## Pb5O4(SO4) (P21/c), Cl on O's site, site 4e at 0.14 0.67 0.21, in the growth that favours it most
r²SCAN with HSE06 band edges results
remark: further charges may be stable
defect formation energy E^f for a mid-gap Fermi level: 0.39 eV

## Cu1 Ni1 Pt1 Zn1 (F$\bar{4}$3m, cubic)
r2SCAN results
volume-normalized absorption cross section of a small nanosphere in water (400–700 nm): 18 μm²/μm³
volume-normalized absorption cross section of a small nanosphere in water (700–1350 nm): 4.8 μm²/μm³

## Hf2 Pd1 Sb3 (P$\bar{4}$m2, tetragonal)
r2SCAN results
shear elastic modulus: 38.9 GPa
Young's modulus: 104 GPa
Poisson ratio (ν): 0.34
mass per unit volume: 10.4 g cm⁻³
B: 110 GPa
A$_U$: 1.6

## Au1 Pd2 Sc4 Zn1 (R$\bar{3}$m, rhombohedral), (0001)-oriented surface, top layer half a layer of Au, then Sc
r2SCAN results
directionally averaged tensile surface stress: 1.9 N/m

## Cu1 Er2 Ge6 (Amm2, orthorhombic)
r2SCAN results
hyperbolic window width: 0.00 eV
average imaginary part of the interband relative permittivity (800–2500 nm): 53

## C$_{15}$H$_{22}$N$_2$ (P2$_1$, monoclinic)
HSE06 results
calculated direct band gap: 3.66 eV
calculated band gap including spin-orbit coupling: 3.64 eV

## BaHo2PdO5 (P4/mbm)
r2SCAN results
bulk modulus divided by modulus of rigidity: 2.09
longitudinal elastic wave velocity (v$_l$): 5.31 km s⁻¹
transverse sound velocity: 2.87 km s⁻¹
Debye-averaged speed of sound: 3.20 km s⁻¹
characteristic Debye temperature Θ: 399 K
amorphous limit of the lattice thermal conductivity: 1.1 W/m·K

## Ge1 Mn1 Y1 (Pnma, orthorhombic), (001)-oriented surface, top layer half a layer of Mn, then half a layer of Mn and Ge
r2SCAN results
out-of-plane displacement of outer manganese atoms (positive away from the slab centre): -0.25 Å

## Ag1 Sn1 Y2 (Amm2, orthorhombic)
r2SCAN results
bare conduction-electron plasma energy E$_p$: 2.64 eV
minimum principal-axis bare plasma energy ħω_p,min: 1.95 eV
lowest bulk plasmon energy: 12.59 eV
LSPR quality factor −ε′/ε″ (λ = 633 nm): 0.06
solar-weighted absorptance of an optically thick sample: 50 %
luminous transmittance of a 10 nm thick film: 36 %

## corundum-type Mg$_4$Nb$_2$O$_9$
r2SCAN results
valence band edge slope dE_v/dT at 300 K with fixed lattice parameters: 0.47 meV/K
zero-point shift ΔE$_{VBM}$ without lattice expansion: 349 meV
valence band edge shift at 300 K (fixed lattice): 415 meV

## film of monoclinic Pd$_7$Se$_2$(001) on tetragonal LaCuOSe(101)
r²SCAN+rVV10 results
remark: this method failed a lab check: work of separation
work of separation per unit area: 1.21 J m⁻²

## Ga1 La2 Rh2 (Cmce, orthorhombic), (110)-oriented surface, slab thickness = 7.6 Å
PBEsol results
calculated E$_{gap}$: 0.00 eV

## In1 La2 Ni4 Pb1 (Pmm2, orthorhombic), (1+1) SL
r2SCAN results
atomic volume: 19.9 Å3/atom

## Au2 In3 Sc3 (P$\bar{6}$2m, hexagonal)
r2SCAN results
orbital-resolved DOS at E$_F$ for Sc 3d (eV⁻¹ per Sc atom): 0.75
orbital-resolved DOS at E$_F$ for Au 5d (eV⁻¹ per Au atom): 0.074
orbital-resolved DOS at E$_F$ for In 5s (eV⁻¹ per In atom): 0.044
orbital-resolved DOS at E$_F$ for In 5p (eV⁻¹ per In atom): 0.30

## Al1 Cu2 In1 S4 (I$\bar{4}$2m, tetragonal), magnesium replacing indium, under the most favorable growth conditions for the defect
r²SCAN with HSE06 band edges results
defect formation energy E^f for a mid-gap Fermi level: 0.07 eV

## Mg1 Rh3 Sc2 (P$\bar{3}$m1, trigonal)
r2SCAN results
hyperbolic window width: 0.00 eV
average imaginary part of the interband relative permittivity (800–2500 nm): 39

## carobbiite (KF)
r2SCAN results
elastic stiffness C11: 77.4 GPa
elastic stiffness C12: 14.4 GPa
elastic stiffness C44: 12.3 GPa
measured: C11 65.6 GPa (NaCl type, single crystal, 298 K), C12 14.6 GPa (single crystal, 300 K), C44 12.8 GPa (rock salt, single crystal)

## C$_{12}$H$_{15}$NOS (P$\bar{1}$, triclinic)
r²SCAN+rVV10 shifted to the HSE06 gap results
long-wavelength limit of the optical refractive index n$_∞$: 1.85
high-frequency dielectric constant: 3.41
n(589 nm): 1.93
long-wavelength birefringence: 0.391
double refraction for 589 nm light: 0.494
Abbe value: 12

## Co3 In1 Sc4 (P4/mmm, tetragonal)
r²SCAN with spin–orbit coupling results
spin-only magnetisation: 0.12 T

## YNiIn2 (Cmcm)
SCAN results
remark: doubtful: it includes the strain energy of another functional's geometry
formation energy from the elements: -0.60 eV atom⁻¹

## Ti2MoGe (P4/mmm)
r2SCAN results
plasma energy: 3.78 eV
rms band velocity at the Fermi level: 4.64 ×10⁵ m/s
resistivity–mean free path product (ρλ): 17.3 ×10⁻¹⁶ Ω m²
minimum plasma frequency: 3.47 eV
plasma frequency along the direction where it is highest: 4.32 eV
resistivity × MFP along the best axis: 14.8 ×10⁻¹⁶ Ω m²

## Be2SbN3 (Cmc21), at 10 GPa
r²SCAN+D3(BJ) results
lowest Γ-point phonon frequency excluding acoustic modes (imaginary reported as negative): 145.0 cm⁻¹
relative permittivity ε$_r$ (electronic contribution, averaged over directions): 5.667
direction-averaged n(0): 2.381

## K1 O3 P1 (P2$_1$/c, monoclinic), hydrogen interstitial defect
HSE06 results
transition level ε(1+/1-) measured from the VBM: 4.48 eV
transition level ε(1+/1-) measured down from the CBM: 2.56 eV

## Ba1 Cu3 O12 Rh4 (Im$\bar{3}$, cubic)
r²SCAN+U results
O 2p electron count per atom (filled states): 4.9
band center ε_2p − E$_F$ of occupied O states: -3.89 eV

## Ca1 N1 Rh1 (P4/mmm, tetragonal)
PET-MAD-S 1.6 (machine-learned potential) results
lowest Γ-point phonon frequency excluding acoustic modes (imaginary reported as negative): 157.5 cm⁻¹

## Fm-3m Na2O(110) on F-43m GaP(110)
r²SCAN+rVV10 with HSE06 band edges results
valence band step from GaP to Na$_2$O: -2.65 eV
conduction band step from GaP to Na$_2$O: -1.27 eV

## C$_4$H$_4$N$_6$S$_2$ (C2/c, monoclinic)
r²SCAN+rVV10 results
m$_e$* (17° from a*): 4.3 m0
effective electron mass in the b direction: 21 m0

## Cd1 Hf2 Mg2 O8 Zn1 (Imm2, orthorhombic)
HSE06 results
lowest Γ-point phonon frequency excluding acoustic modes (imaginary reported as negative): 80.36 cm⁻¹

## O3 Pb1 Tc1 (R$\bar{3}$c, rhombohedral), (01$\bar{1}$8)-oriented surface, on: cation
r2SCAN results
E$_{ads}$(CO) on a metal or metalloid ion: -1.25 eV

## P1 Sb2 Se1 Y4 (P2/m, monoclinic)
r²SCAN+rVV10 results
interband ε$_2$ at 0.5 eV: 1.8
interband ε$_2$ at 0.75 eV: 0.48
interband ε$_2$ at 1 eV: 1.7
interband ε$_2$ at 1.25 eV: 4.6
interband ε$_2$ at 1.5 eV: 6.1
interband ε$_2$ at 2 eV: 8.1

## Al2 Ir2 Y1 (P4/nmm, tetragonal)
r2SCAN results
ρλ product along the least favorable axis: 22.2 ×10⁻¹⁶ Ω m²

## film of cubic ZnTe(100) on hexagonal CdS(10$\bar{1}$0)
r²SCAN+rVV10 results
work of separation per unit area: 0.428 J m⁻²
closest atomic contact across the interface: 2.31 Å
interfacial dipole: -0.392 eV